Calculated properties

compound	symmetry	case	method	remark	result
C10H12MnN2O8S2	No. 14	-	r²SCAN+rVV10	-	300 K effective density of valence-band states NV 7.5e+20 cm^-3; energy separation to the next valence band of the same spin 0.00 eV; absolute VBM↑–VBM↓ separation 2.26 eV
Fe7Co	No. 123	-	DFT (r2SCAN)	-	d ln M/d ln V 0.56; bulk modulus −V(∂P/∂V) 180 GPa
calcium zirconate	No. 63	-	DFT (r2SCAN)	-	net magnetization 0.0 Bohr magnetons per atom
KCoScF6	No. 149	-	r²SCAN+U	-	formation energy relative to the convex hull 44 meV/atom; density 2.95 g/cm^3
Sc3Pd4Al4	No. 71	-	DFT (r2SCAN)	-	calculated bandgap 0.0 eV
CdAlInS2Te2	No. 5	-	mBJ	-	calculated smallest valence-to-conduction band gap at the same k-point 2.042 eV
Pd5InSe	No. 123	neutral vacant Se site (Vac(Se)), Se-rich conditions	DFT (r2SCAN)	-	formation energy 1.6 eV
Rb2ThCl8	No. 12	-	r²SCAN+rVV10	-	Cl–Cl nearest-neighbor distance 2.06 Å; nearest-neighbour Th–Cl distance 2.69 Å; nearest-neighbour Rb–Cl distance 3.18 Å
AgAlGe2O6	No. 15	-	DFT (r2SCAN)	-	m* of holes at 18° from the normal to (001) 3.3 m_0; hole band mass in a direction inclined at 18° to [100] 5.1 m_0; b-axis hole mass mh,b 6.4 m_0
Y2Sc5	No. 12	-	DFT (r2SCAN)	-	G 27.0 GPa; elastic modulus 68.2 GPa; transverse contraction ratio 0.26; density 3.45 g/cm^3; bulk modulus −V(∂P/∂V) 47.9 GPa; universal anisotropy index A^U 1.3
Ba3Fe2SnO9	P-3m1	-	DFT (r2SCAN)	-	site-averaged Fe spin moment (incl. induced contributions) 3.98 μB
Mg2Te2O7	No. 8	vacant Te site (Vac(Te)), Wyck. 2a, frac. coords. 0.72 0 0.37	r²SCAN with HSE06 band edges	-	ε(−/+) − Ev 1.96 eV; Ec − ε(−/+) 2.54 eV; ε(2−/−) − Ev 2.63 eV; Ec − ε(2−/−) 1.86 eV
BaMg2AgGe	No. 107	-	DFT (r2SCAN)	-	Ge quadrupolar coupling magnitude 34.2 MHz; highest nuclear quadrupole resonance frequency of germanium 5.69 MHz
MnNi6Rh	No. 123	-	DFT (r2SCAN)	-	volume 11 Å3/atom
Li4Cr3V3O12	P-1	-	r²SCAN+U	-	spontaneous magnetization 0.055 T
ScWV4	F-43m	-	MS2	doubtful: it includes the strain energy of another functional's geometry	formation energy 0.2 eV atom⁻¹
Y2H2Br3Cl	No. 156	-	r²SCAN+rVV10 shifted to the HSE06 gap	-	direct absorption edge (α = 1 μm⁻¹) 4.82 eV; calculated absorption onset energy minus bandgap 0.08 eV; direct absorption edge (α = 10 μm⁻¹) 4.92 eV; α at 589 nm (direct transitions only) 0.00 per μm; theoretical maximum power conversion efficiency of a 0.5 μm thick solar cell from direct absorption 0.0 %
Mg2Be2ON2	No. 166	-	DFT (r2SCAN)	-	volume 8 Å3/atom
Ba2RhPd	No. 160	ε = +2.25% along [1-100], all other strain components zero	PET-OMAD-S (machine-learned potential)	-	frequency of the lowest Γ-point optical mode (negative values denote imaginary frequencies) 45.61 cm^-1
Ti2Ru3Ni	No. 166	-	PET-OMat-S (machine-learned potential)	-	frequency of the lowest Γ-point optical mode (negative values denote imaginary frequencies) -76.76 cm^-1
tetragonal SrC2	I4/mmm	+2.4% biaxial strain in the (110) plane	HSE06+BSE	-	binding energy of the first direct exciton 0.756 eV; real part of the complex refractive index at 589 nm with excitonic effects 1.981
CaLa2Ag6	No. 191	-	DFT (r2SCAN)	-	n(La 5d) per atom summed over filled states 2.3; centroid of the occupied La 5d PDOS (EF = 0) -2.07 eV; n(La 4f) per atom summed over filled states 0.1; centroid of the occupied La 4f PDOS (EF = 0) -1.94 eV; n(Ag 4d) per atom summed over filled states 9.8; centroid of the occupied Ag 4d PDOS (EF = 0) -5.04 eV
NaInGeSe4	No. 82	-	r²SCAN+rVV10	-	n(Se 4p) per atom summed over filled states 4.5; centre of gravity of the occupied Se 4p states with respect to the top of the valence band -1.68 eV
KBaSb	No. 194	-	PET-OMat-S (machine-learned potential)	-	frequency of the lowest Γ-point optical mode (negative values denote imaginary frequencies) -31.57 cm^-1